DFT results

r²SCAN run on CoPd2Te4 (C2/m) finished: ρ_calc = 8.27 g cm⁻³
r²SCAN+rVV10 run on ordered HgTe₀.₂₅Se₀.₇₅ (No. 31) finished: ρ_calc = 7.97 g cm⁻³, decomposition energy ΔEd (compound minus competing phases) = 27 meV/atom, cohesive energy = 1.90 eV atom⁻¹, density of states at the Fermi energy = 0.01 per eV per atom
r²SCAN run on Y₅S₆ (No. 12) finished: ρ_calc = 4.21 g cm⁻³, decomposition energy ΔEd (compound minus competing phases) = -10 meV/atom, cohesive energy = 5.85 eV atom⁻¹, density of states at the Fermi energy = 0.37 per eV per atom
r²SCAN run on AuGe₅Se₄ (No. 139) finished: ρ_calc = 6.83 g cm⁻³
r²SCAN run on TaCo3Si5 (I-4m2) finished: ρ_calc = 6.871 g cm⁻³, mean nearest-neighbor separation = 2.344 angstrom, length of lattice vector a = 3.836 angstrom, c-axis length = 16.36 angstrom, mean bond length between the Ta site and its 4 nearest neighbours = 2.400 angstrom
r²SCAN run on Mn2IrPd2Cu (P-4m2) finished: ρ_calc = 11.50 g cm⁻³, cohesive energy = 4.51 eV atom⁻¹, density of states at the Fermi energy = 0.534 per eV per atom
r²SCAN run on Ni₃InSnS₂ (No. 10) finished: ρ_calc = 6.96 g cm⁻³, decomposition energy ΔEd (compound minus competing phases) = 13 meV/atom, cohesive energy = 4.08 eV atom⁻¹, density of states at the Fermi energy = 0.50 per eV per atom
r²SCAN run on Co21Sn2B6 (Fm-3m) finished: ρ_calc = 8.80 g cm⁻³, cohesive energy = 5.01 eV atom⁻¹, density of states at the Fermi energy = 0.93 per eV per atom
r²SCAN+U run on Cs2V5O13 (I4mm) finished: ρ_calc = 3.38 g cm⁻³, decomposition energy ΔEd (compound minus competing phases) = -2 meV/atom; vs observed: density = 3.39 g/cm³ (tetragonal)
r²SCAN+rVV10 run on amorphous Ti51Mg49 oxide (remark: a learned potential made the glass) finished: density d = 3.59 g cm⁻³
r²SCAN+U run on NiWSiO₆ (No. 2) finished: ρ_calc = 5.88 g cm⁻³, decomposition energy ΔEd (compound minus competing phases) = 70 meV/atom
r²SCAN+rVV10 run on non-crystalline (Hf₀.₅₅Zr₀.₂₆Ti₀.₁₉)O₂ (remark: a learned potential made the glass) finished: density d = 7.47 g cm⁻³
GGA-PBEsol run on Ta₃V₂N₅ (No. 187) finished: ρ_calc = 12.12 g cm⁻³, mean nearest-neighbor separation = 2.144 angstrom, length of lattice vector a = 2.857 angstrom, c-axis length = 13.86 angstrom, mean bond length between the V site and its 6 nearest neighbours = 2.098 angstrom
r²SCAN run on CoRu (No. 51) finished: ρ_calc = 10.95 g cm⁻³, decomposition energy ΔEd (compound minus competing phases) = 183 meV/atom, cohesive energy = 5.33 eV atom⁻¹, density of states at the Fermi energy = 0.98 per eV per atom
r²SCAN+rVV10 run on non-crystalline Te-Ge-As (32 at.% Ge and 24 at.% As, balance Te) (remark: a learned potential made the glass) finished: density d = 5.32 g cm⁻³
r²SCAN run on MgSc₅Nb₆O₂₄ (No. 2) finished: ρ_calc = 4.74 g cm⁻³, decomposition energy ΔEd (compound minus competing phases) = 30 meV/atom, cohesive energy = 6.80 eV atom⁻¹
r²SCAN run on Zn₃TiVN₅ (No. 4) finished: ρ_calc = 5.19 g cm⁻³, decomposition energy ΔEd (compound minus competing phases) = 0 meV/atom, cohesive energy = 4.55 eV atom⁻¹
r²SCAN run on LiHf₂Co₂CuSn₂ (No. 160) finished: ρ_calc = 10.69 g cm⁻³, cohesive energy = 4.57 eV atom⁻¹
r²SCAN+rVV10 run on non-crystalline SbTe (remark: a learned potential made the glass) finished: volumetric mass density = 5.914 g cm⁻³, modulus of elasticity in tension = 20.682 GPa, average CN = 2.692, average bond distance = 2.900 angstrom, energy of formation = 0.029 eV atom⁻¹
r²SCAN+U run on TmCoO3 (Pnma) (remark: 4f levels left out) finished: ρ_calc = 9.22 g cm⁻³
r²SCAN+U run on hematite (Fe₂O₃) finished: ρ_calc = 5.23 g cm⁻³, decomposition energy ΔEd (compound minus competing phases) = -110 meV/atom; vs observed: density = 5.24 g/cm³ (α, mineral)
r²SCAN+rVV10 run on ScSbF₆ (No. 4) finished: ρ_calc = 4.56 g cm⁻³, decomposition energy ΔEd (compound minus competing phases) = 55 meV/atom, cohesive energy = 4.88 eV atom⁻¹
r²SCAN run on pyrochlore Bi₂Sn₂O₇ finished: ρ_calc = 8.50 g cm⁻³, decomposition energy ΔEd (compound minus competing phases) = 22 meV/atom, cohesive energy = 4.43 eV atom⁻¹
r²SCAN+rVV10 run on amorphous Si65Ca25B10 oxide (remark: a learned potential made the glass) finished: volumetric mass density = 2.545 g cm⁻³, modulus of elasticity in tension = 66.608 GPa, ⟨CN_cation⟩ = 4.417, average bond distance = 1.872 angstrom, energy of formation = -3.030 eV atom⁻¹